Calculated properties

With SevenNet-0 (machine-learned potential), we obtain for Ge3PtSr [I4mm] a lowest ω_opt(Γ) (< 0 if imaginary) of 54.09 cm-1.
Calculations on TaPd2 [Cmcm] (-0.8% biaxial strain in the (001) plane) with MACE-MPA-0 (machine-learned potential) yield a lowest ω_opt(Γ) (< 0 if imaginary) of 39.62 cm-1.